First-principles data

MoW₂SiC₄ (P3m1, no. 156), -2% biaxial strain parallel to (0001) by HISS -> computed energy gap 0.0 eV